Computed values

NaMg3Al6Si6O18(BO3)3(OH)4 in R3m / r2SCAN shifted to the HSE06 gap / refractive index at long wavelengths 1.59 / electronic permittivity 2.54 / refractive index at 589 nm 1.60 / birefringence at long wavelengths 0.004 / birefringence at 589 nm 0.004 / Abbe number 89; vs measured: refractive index = 1.65 (dravite, at 589 nm, single value), size of the birefringence = 0.018 (dravite tourmaline)
VPbF6 in P-1 / r2SCAN+U shifted to the HSE06 gap / refractive index at long wavelengths 1.68 / electronic permittivity 2.82 / refractive index at 589 nm 1.71 / birefringence at long wavelengths 0.041 / birefringence at 589 nm 0.051 / Abbe number 29
RbTlS5 in Cm / r2SCAN+rVV10 shifted to the HSE06 gap / refractive index at long wavelengths 2.34 / electronic permittivity 5.47 / refractive index at 589 nm 2.56 / birefringence at long wavelengths 0.339 / birefringence at 589 nm 0.419 / onset of direct absorption at 1 per μm 2.56 eV
PbRb6Cl8 in R-3 / r2SCAN+rVV10 shifted to the HSE06 gap / refractive index at long wavelengths 1.66 / electronic permittivity 2.77 / refractive index at 589 nm 1.69 / birefringence at long wavelengths 0.002 / birefringence at 589 nm 0.002 / Abbe number 33
TiZnK2Se4 in I-4 / r2SCAN+rVV10 shifted to the HSE06 gap / refractive index at long wavelengths 2.33 / electronic permittivity 5.42 / refractive index at 589 nm 2.61 / birefringence at long wavelengths 0.170 / birefringence at 589 nm 0.176 / onset of direct absorption at 1 per μm 2.50 eV
AlBiBa2Te5 in Cmc2_1 / r2SCAN shifted to the HSE06 gap + spin-orbit coupling / refractive index at long wavelengths 3.08 / electronic permittivity 9.50 / refractive index at 589 nm 3.56 / birefringence at long wavelengths 0.164 / birefringence at 589 nm 0.143 / onset of direct absorption at 1 per μm 1.52 eV
NpCu2Na2S4 in C2/m / r2SCAN shifted to the HSE06 gap / refractive index at long wavelengths 2.53 / electronic permittivity 6.40 / refractive index at 589 nm 3.03 / birefringence at long wavelengths 0.391 / birefringence at 589 nm 0.907 / onset of direct absorption at 1 per μm 1.64 eV
C23H15NO in P-1 / r2SCAN+rVV10 shifted to the HSE06 gap / refractive index at long wavelengths 2.09 / electronic permittivity 4.37 / birefringence at long wavelengths 0.887 / birefringence at 589 nm 3.074 / onset of direct absorption at 1 per μm 2.04 eV
PdNa2O3 in C2/m / r2SCAN shifted to the HSE06 gap / refractive index at long wavelengths 2.35 / electronic permittivity 5.50 / refractive index at 589 nm 2.52 / birefringence at long wavelengths 0.245 / birefringence at 589 nm 0.303 / Abbe number 8.8
Li2KBN2 in I4/mmm / r2SCAN shifted to the HSE06 gap / refractive index at long wavelengths 1.85 / electronic permittivity 3.41 / refractive index at 589 nm 1.88 / birefringence at long wavelengths 0.257 / birefringence at 589 nm 0.282 / Abbe number 33
C20H32CdN4O6S2 in P-1 / r2SCAN+rVV10 shifted to the HSE06 gap / refractive index at long wavelengths 1.73 / electronic permittivity 2.98 / refractive index at 589 nm 1.77 / birefringence at long wavelengths 0.255 / birefringence at 589 nm 0.311 / Abbe number 24
VRh2Na3S6 in C2/m / r2SCAN shifted to the HSE06 gap / refractive index at long wavelengths 2.71 / electronic permittivity 7.36 / refractive index at 589 nm 3.05 / birefringence at long wavelengths 0.445 / birefringence at 589 nm 0.659 / onset of direct absorption at 1 per μm 2.26 eV
C20H24N8O6S6 in P-1 / r2SCAN+rVV10 shifted to the HSE06 gap / refractive index at long wavelengths 2.04 / electronic permittivity 4.14 / refractive index at 589 nm 2.00 / birefringence at long wavelengths 0.384 / birefringence at 589 nm 0.873 / onset of direct absorption at 1 per μm 0.87 eV
PaTl2LiSe4 in P2/m / r2SCAN+rVV10 shifted to the HSE06 gap / refractive index at long wavelengths 2.78 / electronic permittivity 7.70 / refractive index at 589 nm 3.11 / birefringence at long wavelengths 0.328 / birefringence at 589 nm 0.458 / onset of direct absorption at 1 per μm 2.32 eV
VMgLiF6 in P4_2nm / r2SCAN+U shifted to the HSE06 gap / refractive index at long wavelengths 1.47 / electronic permittivity 2.16 / refractive index at 589 nm 1.48 / birefringence at long wavelengths 0.023 / birefringence at 589 nm 0.024 / Abbe number 77
MnH2S2 in C2/m / r2SCAN+rVV10 shifted to the HSE06 gap / refractive index at long wavelengths 2.98 / electronic permittivity 8.87 / refractive index at 589 nm 3.04 / birefringence at long wavelengths 0.900 / birefringence at 589 nm 1.067 / onset of direct absorption at 1 per μm 1.43 eV
C15H10Cl2O in P-1 / r2SCAN+rVV10 shifted to the HSE06 gap / refractive index at long wavelengths 1.92 / electronic permittivity 3.70 / refractive index at 589 nm 2.05 / birefringence at long wavelengths 0.658 / birefringence at 589 nm 0.872 / onset of direct absorption at 1 per μm 3.03 eV
Sr6ScCrB6O18 in R-3 / r2SCAN+U shifted to the HSE06 gap / refractive index at long wavelengths 1.74 / electronic permittivity 3.03 / refractive index at 589 nm 1.76 / birefringence at long wavelengths 0.019 / birefringence at 589 nm 0.021 / Abbe number 59
magnesium monosulfide (MgS) in P6_3/m / r2SCAN+rVV10 shifted to the HSE06 gap / refractive index at long wavelengths 1.82 / electronic permittivity 3.33 / refractive index at 589 nm 1.87 / birefringence at long wavelengths 0.019 / birefringence at 589 nm 0.021 / Abbe number 26; vs measured: MgS (Fm-3m): refractive index = 2.268 (at 589 nm, 298 K); MgS (rock-salt, Fm-3m): electronic permittivity = 5.11
yttrium manganate (YMnO3) in P2_1/m / r2SCAN+U shifted to the HSE06 gap / refractive index at long wavelengths 2.06 / electronic permittivity 4.24 / refractive index at 589 nm 2.13 / birefringence at long wavelengths 0.298 / birefringence at 589 nm 0.371 / Abbe number 19; vs measured: YMnO3 (hexagonal, P63cm): refractive index = 4 (far infrared, 15 to 50 cm-1, far-infrared transmission)
Os3ZrBa4O12 in R-3m / r2SCAN shifted to the HSE06 gap / refractive index at long wavelengths 2.82 / electronic permittivity 7.94 / refractive index at 589 nm 1.98 / birefringence at long wavelengths 1.162 / birefringence at 589 nm 0.259 / onset of direct absorption at 1 per μm 1.38 eV
OsRb2Br6 in I4/mmm / r2SCAN+rVV10 shifted to the HSE06 gap / refractive index at long wavelengths 2.07 / electronic permittivity 4.29 / refractive index at 589 nm 2.29 / birefringence at long wavelengths 0.115 / birefringence at 589 nm 0.250 / onset of direct absorption at 1 per μm 2.58 eV
Sr2LiNTe in P4/mmm / r2SCAN shifted to the HSE06 gap / refractive index at long wavelengths 2.49 / electronic permittivity 6.18 / refractive index at 589 nm 2.63 / birefringence at long wavelengths 0.203 / birefringence at 589 nm 0.073 / onset of direct absorption at 1 per μm 0.99 eV
C8H12Cl2N4Zn in P-1 / r2SCAN+rVV10 shifted to the HSE06 gap / refractive index at long wavelengths 1.74 / electronic permittivity 3.01 / refractive index at 589 nm 1.77 / birefringence at long wavelengths 0.243 / birefringence at 589 nm 0.280 / Abbe number 26
K2LiUSe4 in P2/m / r2SCAN+rVV10 shifted to the HSE06 gap / refractive index at long wavelengths 2.37 / electronic permittivity 5.60 / refractive index at 589 nm 2.62 / birefringence at long wavelengths 0.323 / birefringence at 589 nm 0.437 / onset of direct absorption at 1 per μm 1.90 eV
C14H10CdO6 in P2/c / r2SCAN+rVV10 shifted to the HSE06 gap / refractive index at long wavelengths 1.82 / electronic permittivity 3.30 / refractive index at 589 nm 1.88 / birefringence at long wavelengths 0.430 / birefringence at 589 nm 0.511 / Abbe number 17
BiNaCs2Br6 in P2_1/c / r2SCAN shifted to the HSE06 gap + spin-orbit coupling / refractive index at long wavelengths 1.96 / electronic permittivity 3.82 / refractive index at 589 nm 2.07 / birefringence at long wavelengths 0.005 / birefringence at 589 nm 0.006 / Abbe number 9.8
SnZnGe2O6 in C2/c / r2SCAN shifted to the HSE06 gap / refractive index at long wavelengths 1.90 / electronic permittivity 3.62 / refractive index at 589 nm 1.97 / birefringence at long wavelengths 0.090 / birefringence at 589 nm 0.097 / Abbe number 18
titanium(III) oxyfluoride (TiOF) in P2/m / r2SCAN+U shifted to the HSE06 gap / refractive index at long wavelengths 2.39 / electronic permittivity 5.70 / refractive index at 589 nm 3.21 / birefringence at long wavelengths 0.762 / birefringence at 589 nm 1.841 / onset of direct absorption at 1 per μm 1.71 eV
C9H13NO5 in P-1 / r2SCAN+rVV10 shifted to the HSE06 gap / refractive index at long wavelengths 1.66 / electronic permittivity 2.74 / refractive index at 589 nm 1.69 / birefringence at long wavelengths 0.269 / birefringence at 589 nm 0.312 / Abbe number 27
C9H10N2S2 in P-1 / r2SCAN+rVV10 shifted to the HSE06 gap / refractive index at long wavelengths 1.97 / electronic permittivity 3.87 / refractive index at 589 nm 2.12 / birefringence at long wavelengths 0.761 / birefringence at 589 nm 1.031 / onset of direct absorption at 1 per μm 3.08 eV
CdSnP14 in Pnma / r2SCAN shifted to the HSE06 gap / refractive index at long wavelengths 3.04 / electronic permittivity 9.23 / refractive index at 589 nm 3.46 / birefringence at long wavelengths 0.347 / birefringence at 589 nm 0.514 / onset of direct absorption at 1 per μm 2.30 eV